Simulation summary

r²SCAN+rVV10 run on monoclinic C4H2KN3O (space group P2_1/c) finished: CBM effective mass = 8.90 mₑ
r²SCAN+rVV10 run on BiAsSe3 (space group P21/m) finished: CBM effective mass = 0.35 mₑ
PBEsol run on tetragonal HgBa2Te2F2 (space group P-4m2) finished: CBM effective mass = 0.24 mₑ
PBEsol run on rhombohedral Mg2Cd5Te7 (space group R3m), uniaxially strained by -2.4% along [0001] finished: CBM effective mass = 0.08 mₑ
TASK run on orthorhombic SnCl3Br (space group Pmn2_1) finished: CBM effective mass = 2.09 mₑ
r2SCAN run on tetragonal Cu2AgPSe4 (space group I-42m) finished: CBM effective mass = 0.09 mₑ
v2-sregTM run on BaSr2CaSb2O (space group I4mm) finished: CBM effective mass = 0.24 mₑ
rSCAN run on tetragonal GaAlZnSiAs4 (space group I-4) finished: CBM effective mass = 0.35 mₑ
r²SCAN+rVV10 run on demicheleite-(Br) (BiSBr) (space group Pnma) finished: CBM effective mass = 0.50 mₑ
MS2 run on rhombohedral Ag3LiNaKP2 (space group R3m) (remark: doubtful) finished: CBM effective mass = 0.31 mₑ
r²SCAN+U+rVV10 run on monoclinic CoSbO2Br (space group P2_1/m) finished: CBM effective mass = 7.30 mₑ
r2SCAN run on orthorhombic HfAg2CaF8 (space group Pmmm) finished: CBM effective mass = 0.60 mₑ
r2SCAN run on monoclinic SnSrS2 (space group P2_1/m) finished: CBM effective mass = 0.29 mₑ
r²SCAN+U run on rhombohedral NiTe6O13 (space group R-3) finished: CBM effective mass = 5.20 mₑ
HSE06+D3(BJ) run on C8H18N2O4 (space group C2/m), at 4 GPa finished: CBM effective mass = 1.79 mₑ
LDA run on SnSiSe3 (space group P21/c) finished: CBM effective mass = 0.46 mₑ
mBJ run on orthorhombic Zn2SnBe2S5 (space group Imm2) finished: CBM effective mass = 0.47 mₑ
r2SCAN run on RbBeH3 (space group P21/c) finished: CBM effective mass = 0.88 mₑ
r²SCAN+U run on monoclinic Ti5Mn3Sr7BaO24 (space group Cm) finished: CBM effective mass = 0.50 mₑ
r2SCAN run on rhombohedral CsRuP2O8 (space group R-3) finished: CBM effective mass = 2.60 mₑ
r2SCAN run on rhombohedral ZnCdS2 (space group R3m) finished: CBM effective mass = 0.18 mₑ
r²SCAN+rVV10 run on monoclinic C14H10F6N6 (space group C2/c) finished: CBM effective mass = 5.70 mₑ
r²SCAN+rVV10 run on triclinic ZrAuF6 (space group P-1) finished: CBM effective mass = 32.00 mₑ
r²SCAN+rVV10 run on orthorhombic dicesium telluride (space group Pnma) finished: CBM effective mass = 0.32 mₑ